A dilute Co solute in Ti6C2O (space group P42/mnm) was studied in DFT-r2SCAN (remark: it replaces C; with a chemical potential of -2.22 eV for the replaced atom), where its heat of solution from its element equals 1.76 eV.
A dilute Cr impurity in orthorhombic V2IrB2 (space group Pnnm, #58) was studied in DFT-r2SCAN (remark: it replaces V; with a chemical potential of -1.17 eV for the replaced atom), where its heat of solution from its element equals -0.12 eV.